Formula  Space group  Theory  net magnetic moment μ [μ_B/atom]
HfYGe₂N₅  Pnma, No. 62  r²SCAN  0.00
Pt₂TiLi  Fm3̄m, No. 225  r²SCAN  0.00